Calculated properties

formula & space group & functional & calculated band gap E$_g$ [eV] \\
\hline
Y$_2$CdCu$_3$ & P4mm & HSE & 0.0 \\